Computed values

amorphous Nb0.53Ta0.47O2.5 by r²SCAN+rVV10 (remark: a learned potential made the glass; the cells have voids) => volumetric mass density 5.58 g/cm^3